crystal, space group, system, theory, "Γ_4ph/Γ_total of heat-carrying phonons at 300 K (r2SCAN+U, BTE) [%]", "phonon mean free path at 50% cumulative lattice thermal conductivity at 300 K (BTE, r2SCAN+U) [nm]"
SmBiV2W2O12, No. 4, temperature: 300, r²SCAN+U, 9.4, 32.4